Calculated properties

DFT (PBE) run on rhombohedral PbGe (space group R-3m) finished: unit cell volume (hexagonal axes) = 362.1 Å³, number of formula units Z = 6, volume per atom = 30.17 Å³
DFT (PBE) run on hexagonal AlInTe3 (space group P6_3/mmc) finished: unit cell volume = 324.5 Å³, number of atoms in the cell = 10